compound, symmetry, system, theory, surface energy σ [J m⁻²]
Rh2Co, P-3m1, "(10-10) surface, 9.1 Å film", DFT-r2SCAN, 2.41
orthorhombic In3Se2 (100), Fdd2, 12.1 Å thin film, DFT-PBEsol, 0.31